First-principles data

Q: What does DFT-HSE06 give for SrPbMo2O8 in I-4 (-0.8% uniaxial strain along [001])?
A: The average lateral strain is 0.231 %.

Q: What does DFT-r2SCAN give for hexagonal WSi2 in P6222 (+0.8% uniaxial strain along [1-100])?
A: The average lateral strain is -0.156 %.

Task: estimate the DFT-PBEsol result for UIr3B2 in P6/mmm (+1.5% uniaxial strain along [0001]).
Answer: average lateral strain -0.495 %

Task: estimate the DFT-r2SCAN result for γ-TiAl in P4/mmm (+1% uniaxial strain along [001]).
Answer: average lateral strain -0.302 %

Task: estimate the DFT-r2SCAN result for Ta5V in P4/mmm (+3% uniaxial strain along [110]).
Answer: average lateral strain -1.040 %

Task: estimate the DFT-r2SCAN result for CsRbNbCl4Br2 in I-4m2 (+3% uniaxial strain along [001]).
Answer: average lateral strain -0.818 %